Simulation summary

| Compound | Space group | Theory | a-axis plasma energy ħω_p [eV] | Plasma frequency along the b axis [eV] | Intraband plasma frequency for c-axis polarisation [eV] | Largest principal plasma frequency [eV] |
|---|---|---|---|---|---|---|
| tetragonal Pd8Te | #139 | r2SCAN+rVV10 | 4.23 | 4.23 | 4.67 | 4.67 |
| Pt2CuSn2 | P-3m1 | r2SCAN+rVV10 | 5.53 | 5.53 | 4.29 | 5.53 |
| orthorhombic Nb4As3 | #63 | r2SCAN+rVV10 | 2.49 | 2.30 | 2.63 | 2.63 |